When Mg2PtAu (space group P4/mmm) is calculated with r²SCAN, the energy above the convex hull is 12 meV/atom, the cohesive energy (E_coh) is 3.88 eV/atom, the DOS at the Fermi level is 0.31 per eV per atom, the γ_bare is 2.92 mJ/(mol K²), the density ρ is 11.11 g/cm3 and the heat of formation with spin-orbit effects included is -0.732 eV/atom.
We ran r2SCAN+rVV10 on Rb3Na2As4 (space group C2/m) and found that its energy above the convex hull is 0.0 meV/atom, its cohesive energy (E_coh) is 2.46 eV/atom, its DOS at the Fermi level is 0.15 per eV per atom, its γ_bare is 3.15 mJ/(mol K²) and its density ρ is 3.54 g/cm3.
We ran r²SCAN on ordered ScSe0.2S0.8 (space group No. 166) and found that its heat capacity at 50 K and constant volume is 9.6 J/(mol K), its heat capacity at 100 K and constant volume is 25.8 J/(mol K), its heat capacity at 200 K and constant volume is 40.6 J/(mol K), its heat capacity at 298 K and constant volume is 45.2 J/(mol K), its heat capacity at 600 K and constant volume is 48.6 J/(mol K) and its heat capacity at 1000 K and constant volume is 49.4 J/(mol K).
We ran r²SCAN on Nb2MoRh9 (space group No. 123) and found that its energy above the convex hull is 21 meV/atom, its cohesive energy (E_coh) is 6.08 eV/atom, its DOS at the Fermi level is 0.54 per eV per atom, its γ_bare is 15.4 mJ/(mol K²) and its density ρ is 11.67 g/cm3.
When amorphous Si64B26La10 oxide is calculated with r2SCAN+rVV10 (remark: a learned potential made the glass), the lattice vibrational entropy at 300 K is 1.83 k_B per atom and the phonon zero-point energy is 106 meV/atom.
We ran PET-OMAD-S (machine-learned potential) on BaCa2P2 (space group P-3m1) and found that its lowest optical phonon frequency at Γ (imaginary shown as negative) is 81.21 cm^-1, its average linear CTE at 300 K is 9.250 10⁻⁶/K, its CTE perpendicular to c at 300 K is 12.95 10⁻⁶/K, its CTE ∥ c at 300 K is 1.848 10⁻⁶/K, its mean Gruneisen parameter ⟨γ⟩ (300 K) is 0.841 and its heat capacity at constant pressure (300 K) is 118.50 J/(mol K).
When AgPbSb (space group No. 216) is calculated with PET-OMAD-S (machine-learned potential), the lowest optical phonon frequency at Γ (imaginary shown as negative) is 67.03 cm^-1, the average linear CTE at 300 K is 10.77 10⁻⁶/K, the mean Gruneisen parameter ⟨γ⟩ (300 K) is 1.178, the heat capacity at constant pressure (300 K) is 74.73 J/(mol K) and the standard entropy at 298.15 K is 163.17 J/(mol K).
When Ti3Ni3GeSi2 (space group No. 189) is calculated with r²SCAN, the energy above the convex hull is 62 meV/atom, the cohesive energy (E_coh) is 5.35 eV/atom, the DOS at the Fermi level is 0.59 per eV per atom, the γ_bare is 12.60 mJ/(mol K²) and the density ρ is 6.25 g/cm3.
When BaRhSn (space group No. 198) is calculated with r²SCAN, the energy above the convex hull is 31 meV/atom, the cohesive energy (E_coh) is 4.22 eV/atom, the DOS at the Fermi level is 0.80 per eV per atom, the γ_bare is 5.61 mJ/(mol K²), the density ρ is 6.63 g/cm3 and the heat of formation with spin-orbit effects included is -0.643 eV/atom.
When RhZn5 (space group No. 65) is calculated with r²SCAN, the energy above the convex hull is 39 meV/atom, the cohesive energy (E_coh) is 2.38 eV/atom, the DOS at the Fermi level is 0.28 per eV per atom, the γ_bare is 3.90 mJ/(mol K²) and the density ρ is 8.72 g/cm3.
We ran PBEsol+DMFT on the (100) surface of Ni4Zn (space group I4/m) (8.3 Å film) and found that its electronic specific-heat coefficient γ is 81.00 mJ/(mol K²).
When SrAg2InAl (space group Imm2) is calculated with r²SCAN, the energy above the convex hull is 72 meV/atom, the cohesive energy (E_coh) is 2.99 eV/atom, the DOS at the Fermi level is 0.38 per eV per atom, the γ_bare is 4.50 mJ/(mol K²) and the density ρ is 6.18 g/cm3.